DFT results

| Crystal | Space group | Method | Cell volume per atom [Å^3/atom] |
|---|---|---|---|
| Ba4Sr2Ca5 | C2/m | r2SCAN | 54.0 |